Simulation summary

Y₃HfSb₅ (space group P6₃/mcm, hexagonal), antimony-121 Mössbauer spectra
functional: r2SCAN+rVV10
mean isomer shift against InSb: 0.32 mm/s